Q: What does HSE06 give for Mg14NiFeO16 (space group No. 47)?
A: The max abs(m) in Fe atomic spheres is 3.42 μB and the max abs(m) in Ni atomic spheres is 1.67 μB.

Q: What does r²SCAN give for Ni5AlSi (space group No. 123)?
A: The saturation magnetic polarisation J_s is 0.045 T and the electron spin polarisation at ε_F is -48 %.

Q: What does r²SCAN give for Pd2AlSn4 (space group No. 166)?
A: The 450 nm reflectance is 68 %, the 550 nm reflectance is 71 %, the 633 nm reflectance is 68 % and the 650 nm reflectance is 66 %.

Task: estimate the r2SCAN+rVV10 result for Li(NH3)I (space group No. 36).
Answer: m_e* 0.40 mₑ

Task: estimate the time-dependent LDA result for Tc2N (space group No. 194).
Answer: main EELS peak energy (TDDFT) 29.7 eV

Q: What does r²SCAN give for La2Pt4ZnAl3 (space group No. 115)?
A: The ρλ along the worst axis is 32.7 ×10⁻¹⁶ Ω m².

Q: What does r²SCAN give for Ag5PS4Cl2 (space group No. 38)?
A: The E_above_hull is 0.0 meV/atom, the cohesive energy per atom is 3.08 eV atom⁻¹ and the mass density is 4.94 g cm⁻³.

Task: estimate the r²SCAN result for LiHgAsO4 (space group No. 63).
Answer: bulk elastic modulus 87 GPa

Q: What does HSE06 give for Cs2RbPaO4 (space group No. 10)?
A: The calculated min. direct gap is 3.51 eV, the calculated band gap with SOC is 3.37 eV and the calculated minimum vertical band gap in the presence of SOC is 3.37 eV.

Task: estimate the r2SCAN+U+rVV10 result for Ag3CrCl7 (space group Cm).
Answer: saturation magnetic polarisation J_s 0.12 T and electron spin polarisation at ε_F 11 %

Q: What does r2SCAN+rVV10 give for amorphous Se51As22Ge21S6 (remark: a learned potential made the glass; this method failed its lab check; its conductivities tend to be low)?
A: The κ_AF(100 K) is 0.140 W m-1 K-1, the κ_AF(150 K) is 0.149 W m-1 K-1, the κ_AF(200 K) is 0.154 W m-1 K-1, the κ_AF(250 K) is 0.156 W m-1 K-1, the κ_AF(400 K) is 0.158 W m-1 K-1 and the κ_AF(500 K) is 0.159 W m-1 K-1.

Task: estimate the r²SCAN result for YZr2Rh3 (space group No. 123).
Answer: Y 4d contribution to N(E_F) in states per eV per Y atom 0.72, Zr 4d contribution to N(E_F) in states per eV per Zr atom 0.76 and Rh 4d contribution to N(E_F) in states per eV per Rh atom 0.55